Q: What does r²SCAN+U+rVV10 give for InV(BF$_4$)F$_2$ (P1, #1)?
A: The mean net atomic charge of In from Bader analysis is 0.91 e, the mean net atomic charge of V from Bader analysis is 1.63 e, the mean net atomic charge of B from Bader analysis is 2.52 e and the mean net atomic charge of F from Bader analysis is -0.84 e.

Q: What does r²SCAN+rVV10 give for the (2 0 $\bar{1}$) facet of BiTeS (C2/m, #12) (terminated by S over Te)?
A: The half the trace of the surface stress tensor (tensile positive) is 0.0 N/m.